Simulation summary

formula; symmetry; functional; remark; ratio of bulk to shear moduli (K/G); v_l [km/s]; transverse sound velocity [km/s]; average sound velocity [km/s]; Debye temperature [K]; amorphous limit of the lattice thermal conductivity [W/(m·K)]
Fe5GeB2; I4/mcm; DFT (r2SCAN); metallic, and in good metals electrons carry most of the heat; 1.72; 6.79; 3.89; 4.32; 591; 1.7
CuInSnSe4; I-4; r2SCAN+rVV10; -; 1.91; 3.36; 1.86; 2.07; 208; 0.45
tetragonal MgIr4B4; P4_2/n, #86; DFT (r2SCAN); metallic, and in good metals electrons carry most of the heat; 3.57; 5.07; 2.29; 2.58; 331; 0.99
tetragonal ordered Mg1.5Zn0.5Au; P4/mmm, #123; DFT (r2SCAN); metallic, and in good metals electrons carry most of the heat; 2.46; 3.78; 1.94; 2.17; 250; 0.63
Ba2Pt2Au; Immm; DFT (r2SCAN); metallic, and in good metals electrons carry most of the heat; 2.99; 3.04; 1.46; 1.65; 165; 0.38
monoclinic iron arsenide sulfide; P2_1/c, #14; DFT (r2SCAN); -; 1.17; 7.17; 4.53; 4.99; 613; 1.5
α-dimagnesium diphosphate; -; DFT (r2SCAN); -; 1.75; 8.23; 4.68; 5.20; 699; 2.0
orthorhombic LuRhIn; Pnma, #62; DFT (r2SCAN); metallic, and in good metals electrons carry most of the heat; 4.27; 3.72; 1.57; 1.77; 194; 0.51
LaVN3; P1; DFT (r2SCAN); -; 2.47; 5.61; 2.88; 3.22; 394; 1.1
Mg5CuZn4; P4/mmm; DFT (r2SCAN); metallic, and in good metals electrons carry most of the heat; 2.42; 4.64; 2.40; 2.68; 311; 0.80
tetragonal Mg5PtIn; P4/mmm, #123; DFT (r2SCAN); metallic, and in good metals electrons carry most of the heat; 1.75; 4.55; 2.59; 2.88; 311; 0.71
cubic Sc2CuAg; Fm-3m, #225; DFT (r2SCAN); metallic, and in good metals electrons carry most of the heat; 2.42; 4.94; 2.55; 2.86; 322; 0.80
BaAg(CO3)2; C2/c; DFT (r2SCAN); -; 2.69; 4.28; 2.13; 2.39; 304; 0.86
Ti3VAl2; P-3m1; DFT (r2SCAN); metallic, and in good metals electrons carry most of the heat; 1.56; 7.03; 4.13; 4.58; 541; 1.3
cubic TaFe4Zn; F-43m, #216; DFT (r2SCAN); metallic, and in good metals electrons carry most of the heat; 1.84; 5.48; 3.07; 3.42; 436; 1.2
tetragonal Hf2NiPdCu2In2; P-4m2, #115; DFT (r2SCAN); metallic, and in good metals electrons carry most of the heat; 2.85; 4.39; 2.15; 2.41; 284; 0.76